Calculated properties

Zn6Te5S [P31m] / HSE / cell volume V: 327.5 Å³ / number of formula units Z: 1
Al1 In7 Sb8 [No. 38] / HSE / cell volume V: 1096 Å³ / number of formula units Z: 2 / volume per atom: 34.26 Å³
Li5Al6H2F2 [R-3m] / r2SCAN+rVV10 / cell volume V (hexagonal axes, Z = 3): 529.2 Å³
Be3 Se4 Zn1 [No. 215] / r²SCAN / cell volume V (Z = 1): 148.6 Å³ / volume per atom: 18.57 Å³
Co1 Ge1 Ti1 [No. 189] / r²SCAN / cell volume V: 121.8 Å³ / number of atoms in the cell: 9
Ag4 Al3 [No. 146] / SOGGA / cell volume V (hexagonal axes): 334.2 Å³ / number of atoms in the cell: 21 / volume per atom: 15.91 Å³
N13 Nb14 Pt2 [No. 160] / r²SCAN / cell volume V (hexagonal axes): 994.4 Å³ / number of atoms in the cell: 87
gamma-MoNi$_{3}$ / PET-OMAD-S (machine-learned potential) / cell volume V: 91.52 Å³ / number of formula units Z: 2
C2 N2 Nb1 W3 [No. 25] / GGA-PBEsol / cell volume V: 82.45 Å³ / number of atoms in the cell: 8
Cs2 Hg1 Se8 Sn3 [No. 19] / GGA-PBEsol / cell volume V (56 atoms): 1844 Å³ / volume per atom: 32.93 Å³
PdF$_{4}$ (palladium tetrafluoride) [No. 43] / MS-B86bl (remark: doubtful: it relaxed to a cell whose proportions differ from the given one's by over 8%) / cell volume V (Z = 8): 554.8 Å³
Al(OH)F2·H2O [Cmc21] / r2SCAN+rVV10 / cell volume V (32 atoms): 265.3 Å³
Mg2 Ni2 Y1 [No. 139] / GGA-PBEsol / cell volume V (Z = 2): 178.6 Å³
Ir3 Ni2 Pd2 [No. 160] / GGA-PBEsol / cell volume V (hexagonal axes, Z = 3): 278.1 Å³ / volume per atom: 13.24 Å³
C4N6 [Cmce] / rVV10 / cell volume V (Z = 4): 538.2 Å³
Ga1 N4 Sc2 Y1 [No. 139] / LDA / cell volume V: 182.6 Å³ / number of formula units Z: 2
Sn1 Sr2 [No. 225] / r²SCAN / cell volume V: 513.7 Å³ / number of formula units Z: 4
In5 N2 P1 Sb2 [No. 8] / r²SCAN / cell volume V (20 atoms): 477.9 Å³
Al1 Ca1 La3 Si5 [No. 38] / r²SCAN / cell volume V (20 atoms): 462.8 Å³
Al2 Bi3 Ga3 Sb2 [No. 5] / GGA-PBEsol / cell volume V (Z = 2): 611.4 Å³
CsCdIn3 [I4mm] / r2SCAN+rVV10 / cell volume V (Z = 2): 311.1 Å³ / volume per atom: 31.11 Å³
HfNbN [Cmmm] / r2SCAN-L / cell volume V: 174.1 Å³ / number of formula units Z: 4 / volume per atom: 14.51 Å³
Na$_{3}$AsS$_{4}$ (sodium thioarsenate) [No. 114] / r2SCAN+rVV10 / cell volume V: 343.5 Å³ / number of atoms in the cell: 16 / volume per atom: 21.47 Å³
MgYScCo2 [I-4m2] / r²SCAN / cell volume V (10 atoms): 184.1 Å³
La2Pt5B2 [P4/mmm] / LDA / cell volume V: 150.8 Å³ / number of formula units Z: 1
Cu2 Ga2 Se5 Ta1 [No. 1] / r2SCAN+rVV10 / cell volume V (80 atoms): 1710 Å³
SiO2 [C2221] / GGA-PBEsol / cell volume V (Z = 8): 369.0 Å³ / volume per atom: 15.38 Å³
Cd3 Mg1 S3 Se1 [No. 156] / GGA-PBE / cell volume V: 210.2 Å³ / number of formula units Z: 1 / volume per atom: 26.27 Å³
Ba4 Pd1 Se3 [No. 221] / r2SCAN+rVV10 / cell volume V (Z = 1): 283.8 Å³
ordered TiIn$_{0.5}$Ga$_{0.5}$ [No. 123] / MS2 / cell volume V (4 atoms): 67.89 Å³ / volume per atom: 16.97 Å³
As1 Br1 Cu2 [No. 156] / PET-OMAD-S (machine-learned potential) / cell volume V: 79.07 Å³ / number of formula units Z: 1
Al1 N3 Ti4 [No. 194] / r²SCAN / cell volume V (Z = 2): 180.0 Å³